At the r²SCAN+rVV10 with HSE06 band edges level, a PtSe2(0001) contact to LaCuO2(01-12) (remark: this method failed a lab check: a barrier's change between two metals on one substrate) shows an electron barrier height of 2.67 eV and a hole barrier height of 1.14 eV.
According to r²SCAN, Ca3LaIr8 [P3m1] has a Bader partial charge averaged over Ca sites of 1.37 e, a Bader partial charge averaged over La sites of 1.51 e and a Bader partial charge averaged over Ir sites of -0.70 e.
At the r²SCAN level, SrMn2P2 [P-3m1] (on the lattice of CaMn2P2) (remark: doubtful; without LO-TO splitting) shows a highest Γ-point phonon frequency of 393 1/cm.
At the r²SCAN+rVV10 level, I41/amd TiO2(112) on I41/a CaWO4(001) shows a separation work of 1.60 J/m^2, a minimum interfacial distance of 2.15 Å and an interface dipole of 0.97 eV.
At the r²SCAN level, Cd2Sn3O8 [C2/m] shows a compression modulus of 117 GPa.
At the HSE level, Cs3K3HgF8 [R-3m] shows a calculated bandgap energy of 5.17 eV.
At the r²SCAN+U level, Ag3UCl2F6 [C2/m] shows an effective density of states in the valence band at 300 K of 1e+20 per cm³, a VB1–VB2 splitting in the spin channel of the VBM of 0.01 eV and a splitting between the highest spin-up and highest spin-down valence states of 0.00 eV.
According to r²SCAN, YMg2Pt2 [I4/mmm] has a compression modulus of 99 GPa.